DFT results

According to DFT-r2SCAN, AgAlSeS (space group I212121) has an elastic constant C11 of 78.0 GPa, an elastic constant C12 of 54.9 GPa, an elastic constant C13 of 53.5 GPa, an elastic constant C22 of 88.9 GPa, an elastic constant C23 of 57.8 GPa and an elastic constant C33 of 75.2 GPa.

According to PET-MAD-S 1.6 (machine-learned potential), Cs2ThAu2Te4 (cesium thorium gold telluride) (space group C2/m) has a V/N of 39.3 Å³ per atom.

According to DFT-r2SCAN, C12H9NO3 (space group P-1) has a r2SCAN gap without SOC of 1.69 eV.

According to the study of adsorption in HSE06+D4 (starting from r2SCAN's structures), the (111) surface of europium difluoride (EuF2) (space group Fm-3m) has a CO adsorption energy (HSE06+D4) of -0.23 eV.

At the mBEEF level, Zr2PdSi2 (space group P4/mbm) shows a calculated energy gap of 0.00 eV.

At the DFT-r2SCAN level, FePt3 (space group P63/mmc) shows a ρλ along the worst axis of 13.4 ×10⁻¹⁶ Ω m² and a current spin polarization of 44 %.

According to DFT-r2SCAN, intermetallic HfIrGa (space group P-62m) has a distance between the nearest iridium and gallium atoms of 2.60 Å and a distance between the nearest hafnium and iridium atoms of 2.79 Å.

According to DFT-r2SCAN, the (121) surface of BaGa2As2 (space group P21/c) (remark: on (121), C next to Ga, H to As and Ga) has an E_a(CH4* dissociation, r2SCAN) of 1.72 eV, a r²SCAN barrier height E_b for dissociative chemisorption of gaseous CH4 of 1.562 eV and a r2SCAN transition-state energy for CH4 dissociation of 1.56 eV.

According to DFT-r2SCAN, SrZn(CO3)2 (space group R-3) has an electron Fröhlich coupling constant of 5.18, a polaron binding energy E_pol (electron) of 236 meV, an e⁻ polaron eff. mass of 4.3 m0, a valence-band Fröhlich constant of 9.30 and an average energy of the polar longitudinal-optic modes of 43 meV.

At the DFT-HSE06 level, a native In interstitial (In_{i}) in Bi3In5S12 (bismuth indium sulfide) (space group C2/m) shows an ε(3+/+) − E_v of 1.14 eV and an E_c − ε(3+/+) of 0.95 eV.

According to DFT-r2SCAN, Ca2ScInO (calcium scandium indium oxide) (space group P4/mmm) has a distance between the nearest scandium and oxygen atoms of 2.29 Å, a distance between the nearest calcium and oxygen atoms of 2.38 Å and a distance between the nearest calcium and indium atoms of 3.30 Å.

At the DFT-HSE06 level, an oxygen divacancy (v_{O}–v_{O}) in HZO (HfZrO4) (space group Pc) (chemically ordered alloy) shows a binding energy (energy cost of separating the pair) for v_{O}²⁺ + v_{O}²⁺ → (v_{O}–v_{O})⁴⁺ of -0.10 eV, a binding energy (energy cost of separating the pair) for v_{O}⁺ + v_{O}⁺ → (v_{O}–v_{O})²⁺ of 0.03 eV, a binding energy (energy cost of separating the pair) for v_{O}⁰ + v_{O}⁺ → (v_{O}–v_{O})⁺ of 0.06 eV, a binding energy (energy cost of separating the pair) for v_{O}⁰ + v_{O}⁰ → (v_{O}–v_{O})⁰ of 0.01 eV, a binding energy (energy cost of separating the pair) for v_{O}⁻ + v_{O}⁻ → (v_{O}–v_{O})²⁻ of 0.32 eV and a binding energy (energy cost of separating the pair) for v_{O}²⁻ + v_{O}²⁻ → (v_{O}–v_{O})⁴⁻ of 0.32 eV.

At the DFT-r2SCAN level, LaBe3P3 (lanthanum beryllium phosphide) (space group Pnma) shows an elastic constant C44 of 78.9 GPa, an elastic constant C55 of 41.4 GPa and an elastic constant C66 of 59.8 GPa.

At the DFT-r2SCAN level, intermetallic Cu2Ag2Au3 (space group Cmmm) shows a principal component of the electric field gradient at the copper site of -0.99 ×10²¹ V/m², an EFG asymmetry (Cu) of 0.15, an absolute value of the nuclear quadrupole coupling constant of copper of 5.29 MHz, a position of the highest-frequency peak in the copper NQR spectrum of 2.66 MHz, a principal component of the electric field gradient at the silver site of -1.86 ×10²¹ V/m² and an EFG asymmetry (Ag) of 0.90.

At the DFT-r2SCAN level, intermetallic Pt2ZrGa (space group P63/mmc) shows a reflectivity (450 nm) of 51 %, a reflectivity (550 nm) of 38 %, a reflectivity (633 nm) of 37 % and a reflectivity (650 nm) of 38 %.

At the DFT-HSE06 level, V6C3N (space group R3) (in the Ta6C3N lattice) shows a calculated energy gap of 0.00 eV.

According to DFT-r2SCAN, SrLaPt2Ge4 (strontium lanthanum platinum germanide) (space group Amm2) has a ħω_p (intraband, unscreened) of 4.42 eV, a smallest principal Drude plasma energy ħω_p of 2.49 eV, a lowest plasmon energy of 13.12 eV, an absorptance averaged over the solar spectrum in the opaque limit of 45 %, a VLT (10 nm film) of 33 % and a spectral width of the hyperbolic regime of 0.00 eV.

According to r2SCAN+U, Ba2NiTeO6 (space group Fm-3m) has a bulk-to-shear modulus ratio of 1.74, a longitudinal sound velocity of 5.86 km s⁻¹, a transverse acoustic velocity of 3.35 km s⁻¹, a Debye velocity of 3.72 km s⁻¹, a T_Debye of 466 K and a theoretical minimum κ_L of 1.2 W m-1 K-1.

According to DFT-HSE06, tetragonal AlGaAs2 (112) [zincblende (110)] with a cubic ZnSe (110) overlayer, lattice match 2 (remark: not checked against measurements) has a ΔE_v (ZnSe relative to AlGaAs2) of -0.76 eV and a ΔE_c (ZnSe relative to AlGaAs2) of -0.18 eV.

According to DFT-r2SCAN, the (10-10) surface of SrMg2N2 (strontium magnesium nitride) (space group P-3m1) (a half-occupied layer of Sr termination above MgN) has an outward displacement of the outermost Sr atoms relative to the slab centre of 0.01 Å.

At the DFT-r2SCAN level, Ba2(PO4)I (space group P21/c) shows a principal component of the electric field gradient at the phosphorus site of -1.13 ×10²¹ V/m², an EFG asymmetry (P) of 0.27, a principal component of the electric field gradient at the iodine site of -3.01 ×10²¹ V/m², an EFG asymmetry (I) of 0.80, an absolute value of the nuclear quadrupole coupling constant of iodine of 50.1 MHz and a position of the highest-frequency peak in the iodine NQR spectrum of 13.7 MHz.

According to r2SCAN+rVV10, SrLaSeS (space group R3m) has an average Sr Bader charge of 1.44 e, an average La Bader charge of 1.63 e, an average Se Bader charge of -1.50 e and an average S Bader charge of -1.57 e.

According to DFT-r2SCAN, MgRh6Sb4 (magnesium rhodium antimonide) (space group P-6m2) has a ħω_p (intraband, unscreened) of 2.96 eV, a smallest principal Drude plasma energy ħω_p of 2.80 eV, a lowest plasmon energy of 19.35 eV, an absorptance averaged over the solar spectrum in the opaque limit of 48 %, a VLT (10 nm film) of 25 % and a spectral width of the hyperbolic regime of 0.00 eV.

According to r2SCAN on a learned potential's paths, Al migration by the interstitial mechanism in Zr3Al4C6 (space group R-3m) (path: the easiest) has a diffusion barrier of 1.15 eV.

According to r2SCAN with HSE06 band edges, Co substituting for Li (Co_{Li}) in LiBeN (lithium beryllium nitride) (space group P21/c) (Δμ at the growth limit of lowest defect ΔH_f) has a formation energy E_f of the defect with charge +3 for a Fermi level at the top of the valence band of 0.02 eV, a formation energy E_f of the defect with charge +2 for a Fermi level at the top of the valence band of -0.68 eV, a formation energy E_f of the defect with charge +1 for a Fermi level at the top of the valence band of -0.20 eV, a formation energy E_f of the defect with charge 0 for a Fermi level at the top of the valence band of 1.89 eV, a formation energy E_f of the defect with charge -1 for a Fermi level at the top of the valence band of 5.58 eV and a formation energy E_f of the defect with charge -2 for a Fermi level at the top of the valence band of 10.04 eV.

According to DFT-r2SCAN, EuSc3(BO3)4 (space group C2/c) (remark: elastically unstable) has an elastic constant C46 of -25.7 GPa.

At the DFT-r2SCAN level, Y6RuO12 (space group R-3) shows a bulk-to-shear modulus ratio of 2.40, a longitudinal sound velocity of 6.65 km s⁻¹, a transverse acoustic velocity of 3.44 km s⁻¹, a Debye velocity of 3.85 km s⁻¹, a T_Debye of 482 K and a theoretical minimum κ_L of 1.3 W m-1 K-1.

According to HISS, a (010) film of PtAg3 (about 8 Å thick ({110} on the underlying cubic axes), with Au for the outermost Ag) has a DOS within ~0.2 eV of E_F of 0.189 states/eV per atom.

At the BEEF-vdW level, Na substituting for Ta (Na_{Ta}) in alpha-tantalum hemicarbide (space group P-3m1) (1 out of 18) shows a ΔE_sub of 4.54 eV.

At the r2SCAN+rVV10 level, Ba6Au2Al (space group Fmmm) shows a B_0 of 18 GPa.

According to r2SCAN+rVV10, Ta35AgTe5Se5 (space group P4) has a V/N of 20.0 Å³ per atom.

At the DFT-HSE06 level, intermetallic La2Zn5Ga3 (space group P-4m2) shows a formation energy from the elements of -0.50 eV per atom.